Simulation summary

| compound | symmetry | method | energy above hull [meV/atom] | cohesive energy [eV/atom] | states at Fermi level [per eV per atom] | unenhanced Sommerfeld coefficient [mJ/(mol K²)] | density [g/cm³] |
|---|---|---|---|---|---|---|---|
| La2ZnSe | Cmcm | r2SCAN+rVV10 | 47 | 4.46 | 0.57 | 5.36 | 6.20 |